{"compound": "D019 Ti3In", "system": "Bi_In defect, 1 in 6", "method": "TM", "remark": "doubtful: it includes the strain energy of another functional's geometry", "substitution energy [eV]": -0.1}
{"compound": "SrTiPt2Al", "space_group": "I-4m2", "system": "Ge_Al defect, 1 in 5", "method": "r²SCAN+SOC", "substitution energy [eV]": 0.5}
{"compound": "FrNa2Cu3P2", "space_group": "R-3m", "system": "Cs_Fr defect, 1 in 4", "method": "PBEsol", "substitution energy [eV]": -0.2}
{"compound": "Ag2GeSiTe4", "space_group": "Fmm2", "system": "Ga_Ge defect, 1 in 4", "method": "PBEsol", "substitution energy [eV]": -0.4}